DFT results

Zr5Cu3 (space group P4/mmm) / GGA-PBEsol / ΔEf -0.13 eV per atom
S₆Sb₃Tb (space group No. 11) / r2SCAN+rVV10 / ΔEf -0.85 eV per atom
Mn3Co4Al (space group Cmmm), Cmmm order with 42% unlike pairs / GGA-PBEsol / ΔEf -0.16 eV per atom
Tl2InAlSe4 (space group C2) / r2SCAN+rVV10 / ΔEf -0.71 eV per atom
Sr₂Ca₃Pd₂ intermetallic (space group No. 12) / r²SCAN / ΔEf -0.43 eV per atom
La4Ni3O10 (space group Cmce) / r2SCAN+D4 / ΔEf -2.74 eV per atom
YbIn2Se4 (space group Cccm) / r2SCAN+rVV10 / ΔEf -1.10 eV per atom
Co₀.₂₃₃Rh₀.₇₆₇Al (space group No. 221), randomly mixed alloy / r²SCAN / ΔEf -1.01 eV per atom
CaYPtZn intermetallic (space group No. 38) / r²SCAN / ΔEf -0.78 eV per atom
F₃Mg₂NbO₂ (space group No. 31) / r2SCAN0 / ΔEf -3.39 eV per atom
Zr2CuGa2 (space group P4/mbm) / r²SCAN / ΔEf -0.53 eV per atom
Sb7Te (space group P3m1) / r2SCAN+rVV10 / ΔEf 0.07 eV per atom
Y₃B (yttrium boride) (space group No. 162) / r²SCAN / ΔEf -0.20 eV per atom
MgPdGa₂ intermetallic (space group No. 63) / r²SCAN / ΔEf -0.48 eV per atom
Ru₂PtPdNi₄ intermetallic (space group No. 25) / rMS-RPBEl (remark: doubtful: it includes the strain energy of another functional's geometry) / ΔEf 0.17 eV per atom
La₂Ir₃AlSi₄ (lanthanum iridium aluminum silicide) (space group No. 115) / r²SCAN / ΔEf -0.96 eV per atom
Mg2CdZnO4 (space group I-42m) / HSE / ΔEf -1.97 eV per atom
CuNa₂S₄Sb (space group No. 121) / GGA-PBEsol / ΔEf -0.53 eV per atom
Ni₂Ir intermetallic (space group No. 12) / r²SCAN / ΔEf 0.04 eV per atom
TlTaS₃ (thallium tantalum sulfide) (space group No. 62) / HSE / ΔEf -0.88 eV per atom
Cd₃SSe₂ (space group No. 9) / PET-OMAD-S (machine-learned potential) / ΔEf -0.59 eV per atom
Cl₂F₄ReTl₂ (space group No. 12) / r2SCAN+rVV10 / ΔEf -1.86 eV per atom
Y₂Rh₃IrP₄ (yttrium rhodium iridium phosphide) (space group No. 115) / r²SCAN / ΔEf -1.16 eV per atom
In4GaAsSb4 (space group R3m) / r²SCAN / ΔEf -0.25 eV per atom
Ti₃NbP₅ (titanium niobium phosphide) (space group No. 156) / r2SCAN+rVV10 / ΔEf -1.11 eV per atom
BaAgScF₆ (barium silver scandium fluoride) (space group No. 163) / r²SCAN / ΔEf -3.52 eV per atom
C₁₀H₁₀Br₂N₂Pd (space group No. 12) / mBEEF (remark: doubtful: it includes the strain energy of another functional's geometry) / ΔEf -0.14 eV per atom
MgCoNiSn intermetallic (space group No. 216) / r²SCAN / ΔEf -0.13 eV per atom
In₃VO₆ (indium vanadium oxide) (space group No. 148) / r2SCAN+U / ΔEf -2.05 eV per atom
HfSSe₅Sn₂ (space group No. 156) / r2SCAN+rVV10 / ΔEf -0.86 eV per atom
Sc₂Mn₄Fe₃C₃ (scandium manganese iron carbide) (space group No. 15) / r²SCAN / ΔEf -0.19 eV per atom
Ta₂Nb₅W₅ intermetallic (space group No. 12) / r²SCAN / ΔEf -0.04 eV per atom